Calculated properties

r2SCAN with HSE06 band edges gives N replacing O in orthorhombic K₂CdO₂ [Pbcn, orthorhombic] (under the most favorable growth conditions for the defect) a formation energy with the Fermi level at midgap of 2.97 eV. r2SCAN meta-GGA predicts that triclinic La₂Ru₂Ga₃ [P1̄, triclinic] has a lanthanum 5d density of states at the Fermi energy per eV per lanthanum atom of 0.41, a lanthanum 4f density of states at the Fermi energy per eV per lanthanum atom of 0.072, a ruthenium 4d density of states at the Fermi energy per eV per ruthenium atom of 0.55, a gallium 4s density of states at the Fermi energy per eV per gallium atom of 0.036 and a gallium 4p density of states at the Fermi energy per eV per gallium atom of 0.30. OFR2 gives defect chalcopyrite HgGa₂Se₄ a formation energy of -0.54 eV/atom. PET-OMat-S (machine-learned potential) gives cubic CrIr₃ [Pm3̄m, cubic] ((110) in-plane biaxial strain of -1.5%) (remark: without LO-TO splitting) a top zone-centre optical mode of 195 cm^-1.